Computed values

We ran DFT (r2SCAN) on Sr3Gd4O9 in R3, No. 146 and found that its heat capacity at constant volume (50 K) is 83 J/(mol K), its heat capacity at constant volume (100 K) is 187 J/(mol K), its heat capacity at constant volume (200 K) is 298 J/(mol K), its heat capacity at constant volume (298 K) is 344 J/(mol K), its heat capacity at constant volume (600 K) is 384 J/(mol K) and its heat capacity at constant volume (1000 K) is 394 J/(mol K). We ran DFT (r2SCAN) on Y2Rh5Al2Sn in P4/mbm, No. 127 and found that its convex hull distance ΔE_hull is 65 meV/atom, its cohesive energy (E_coh) is 5.51 eV per atom, its DOS at the Fermi level is 0.15 per eV per atom, its Sommerfeld parameter γ from the bare DOS at E_F is 3.5 mJ/(mol K²), its D_calc is 8.45 g/cm³ and its formation energy per atom including spin-orbit coupling is -0.915 eV per atom.